{"compound": "CuAu8Zn2", "space_group": "C2/m", "method": "r²SCAN", "formation energy [eV per atom]": -0.10}